Computed values

Task: estimate the DFT-PBEsol result for tetragonal scheelite BVO (I4_1/a).
Answer: unit cell volume 302.2 Å³, number of formula units Z 4 and volume per atom 12.59 Å³

Q: What does DFT (r2SCAN) give for RhCu2Sr3O9 (P-3m1)?
A: The unit cell volume (15 atoms) is 175.3 Å³ and the volume per atom is 11.69 Å³.

Task: estimate the DFT (r2SCAN) result for WNi3Mg2 (P4/mmm).
Answer: unit cell volume 80.30 Å³ and number of atoms in the cell 6

Q: What does r2SCAN+rVV10 give for K2ZnBr4 (P21)?
A: The unit cell volume is 448.8 Å³ and the number of formula units Z is 2.